Simulation summary

Si0.34375Ge0.65625/Si0.03125Ge0.96875 on Si0.625Ge0.375(110)
functional: HSE06+SOC
conduction band lineup (Si₀.₀₃₁₂₅Ge₀.₉₆₈₇₅ measured from Si₀.₃₄₃₇₅Ge₀.₆₅₆₂₅): 0.0664 eV
valence band lineup (Si₀.₃₄₃₇₅Ge₀.₆₅₆₂₅ measured from Si₀.₀₃₁₂₅Ge₀.₉₆₈₇₅): -0.331 eV
calculated band gap of Si₀.₃₄₃₇₅Ge₀.₆₅₆₂₅: 0.811 eV
calculated band gap of Si₀.₀₃₁₂₅Ge₀.₉₆₈₇₅: 0.546 eV

junction between SrTiO₃ and BaₓSr₁₋ₓTiO₃ (x = 0.5), (001) orientation, at the in-plane lattice constant of KTaO₃
functional: a dielectric-dependent hybrid+SOC
remark: this method failed a lab check: barrier for electrons
conduction band lineup (Ba₀.₅Sr₀.₅TiO₃ measured from SrTiO₃): -0.159 eV

junction between AlAs₁₋ₓPₓ (x = 0.3125) and GaAs₁₋ₓPₓ (x = 0.125), (001) orientation, at the in-plane lattice constant of GaAs
functional: HSE06+SOC
conduction band lineup (GaAs₀.₈₇₅P₀.₁₂₅ measured from AlAs₀.₆₈₇₅P₀.₃₁₂₅): 0.126 eV
valence band lineup (AlAs₀.₆₈₇₅P₀.₃₁₂₅ measured from GaAs₀.₈₇₅P₀.₁₂₅): -0.655 eV
calculated band gap of AlAs₀.₆₈₇₅P₀.₃₁₂₅: 1.930 eV
calculated band gap of GaAs₀.₈₇₅P₀.₁₂₅: 1.401 eV

junction between KNbO₃ and Ba₀.₅Pb₀.₅Zr₀.₇₅Ti₀.₂₅O₃, (001) orientation, at the in-plane lattice constant of KNbO₃
functional: a dielectric-dependent hybrid+SOC
remark: this method failed a lab check: barrier for electrons
conduction band lineup (Ba₀.₅Pb₀.₅Zr₀.₇₅Ti₀.₂₅O₃ measured from KNbO₃): 1.303 eV

junction between Si₁₋ₓGeₓ (x = 0.625) and Si₁₋ₓGeₓ (x = 0.78125), (001) orientation, at the in-plane lattice constant of Si
functional: HSE06+SOC
conduction band lineup (Si₀.₂₁₈₇₅Ge₀.₇₈₁₂₅ measured from Si₀.₃₇₅Ge₀.₆₂₅): 0.061 eV
valence band lineup (Si₀.₃₇₅Ge₀.₆₂₅ measured from Si₀.₂₁₈₇₅Ge₀.₇₈₁₂₅): -0.164 eV
calculated band gap of Si₀.₃₇₅Ge₀.₆₂₅: 0.693 eV
calculated band gap of Si₀.₂₁₈₇₅Ge₀.₇₈₁₂₅: 0.590 eV

junction between ZnS₁₋ₓTeₓ (x = 0.9375) and InP₁₋ₓSbₓ (x = 0.125), (110) orientation, at the in-plane lattice constant of CdS₀.₅₆₂₅Se₀.₄₃₇₅
functional: HSE06+SOC
remark: this method failed a lab check: barrier for electrons
conduction band lineup (InP₀.₈₇₅Sb₀.₁₂₅ measured from ZnS₀.₀₆₂₅Te₀.₉₃₇₅): -1.140 eV

junction between In₀.₁₂₅Ga₀.₈₇₅As₀.₅P₀.₅ and In₀.₁₈₇₅Al₀.₈₁₂₅As₀.₅₆₂₅P₀.₄₃₇₅, (001) orientation, at the in-plane lattice constant of GaAs
functional: HSE06+SOC
conduction band lineup (In₀.₁₈₇₅Al₀.₈₁₂₅As₀.₅₆₂₅P₀.₄₃₇₅ measured from In₀.₁₂₅Ga₀.₈₇₅As₀.₅P₀.₅): -0.063 eV
valence band lineup (In₀.₁₂₅Ga₀.₈₇₅As₀.₅P₀.₅ measured from In₀.₁₈₇₅Al₀.₈₁₂₅As₀.₅₆₂₅P₀.₄₃₇₅): 0.448 eV
calculated band gap of In₀.₁₂₅Ga₀.₈₇₅As₀.₅P₀.₅: 1.608 eV
calculated band gap of In₀.₁₈₇₅Al₀.₈₁₂₅As₀.₅₆₂₅P₀.₄₃₇₅: 1.993 eV

junction between In₀.₁₂₅Al₀.₁₂₅Ga₀.₇₅As and GaAs₁₋ₓSbₓ (x = 0.4375), (001) orientation, at the in-plane lattice constant of InP
functional: HSE06+SOC
conduction band lineup (GaAs₀.₅₆₂₅Sb₀.₄₃₇₅ measured from In₀.₁₂₅Al₀.₁₂₅Ga₀.₇₅As): 0.165 eV
valence band lineup (In₀.₁₂₅Al₀.₁₂₅Ga₀.₇₅As measured from GaAs₀.₅₆₂₅Sb₀.₄₃₇₅): -0.278 eV
calculated band gap of In₀.₁₂₅Al₀.₁₂₅Ga₀.₇₅As: 0.803 eV
calculated band gap of GaAs₀.₅₆₂₅Sb₀.₄₃₇₅: 0.690 eV

junction between β-AlₓIn₁₋ₓGaO₃ (x = 0.5) and β-(InₓGa₁₋ₓ)₂O₃ (x = 0.25), (001) orientation, at the in-plane lattice constant of β-Al₀.₅In₀.₅GaO₃
functional: a dielectric-dependent hybrid+SOC
conduction band lineup (β-In₀.₅Ga₁.₅O₃ measured from β-Al₀.₅In₀.₅GaO₃): -0.274 eV
calculated band gap of β-Al₀.₅In₀.₅GaO₃: 4.66 eV
calculated band gap of β-In₀.₅Ga₁.₅O₃: 4.52 eV

In0.25Al0.75P/Ge on MgS0.9375Te0.0625(110)
functional: HSE06+SOC
remark: this method failed a lab check: barrier for electrons
conduction band lineup (Ge measured from In₀.₂₅Al₀.₇₅P): -0.075 eV

junction between LaₓBi₁₋ₓInO₃ (x = 0.5) and BaₓSr₁₋ₓHfO₃ (x = 0.5), (001) orientation, at the in-plane lattice constant of Ba₀.₅Sr₀.₅HfO₃
functional: a dielectric-dependent hybrid+SOC
remark: this method failed a lab check: barrier for electrons
conduction band lineup (Ba₀.₅Sr₀.₅HfO₃ measured from La₀.₅Bi₀.₅InO₃): 0.929 eV

junction between In₀.₁₂₅Al₀.₈₇₅As₀.₉₃₇₅P₀.₀₆₂₅ and AlAs₁₋ₓPₓ (x = 0.0625), (001) orientation, at the in-plane lattice constant of GaAs
functional: HSE06+SOC
conduction band lineup (AlAs₀.₉₃₇₅P₀.₀₆₂₅ measured from In₀.₁₂₅Al₀.₈₇₅As₀.₉₃₇₅P₀.₀₆₂₅): -0.0166 eV
valence band lineup (In₀.₁₂₅Al₀.₈₇₅As₀.₉₃₇₅P₀.₀₆₂₅ measured from AlAs₀.₉₃₇₅P₀.₀₆₂₅): 0.122 eV
calculated band gap of In₀.₁₂₅Al₀.₈₇₅As₀.₉₃₇₅P₀.₀₆₂₅: 1.88 eV
calculated band gap of AlAs₀.₉₃₇₅P₀.₀₆₂₅: 1.99 eV